First-principles data

formula & theory & spin moment of V [μB] \\
\hline
1T-VSe$_{2}$ & r2SCAN+D3 & 1.23 \\